Within r2SCAN meta-GGA, Ca3Ir4Si4 in Immm is found to have a permittivity at 633 nm (ε1) of 0.10 and a permittivity at 633 nm (ε2) of 17.